DFT results

1. Zn2Mn(PO4)2 [P2_1/c, No. 14]: r2SCAN+U rms displacement along one axis at 298 K (Zn) 0.101 Å, rms displacement along one axis at 298 K (Mn) 0.092 Å, rms displacement along one axis at 298 K (P) 0.081 Å, rms displacement along one axis at 298 K (O) 0.107 Å
2. D022 Mn3Ge: r2SCAN rms displacement along one axis at 298 K (Mn) 0.069 Å, rms displacement along one axis at 298 K (Ge) 0.068 Å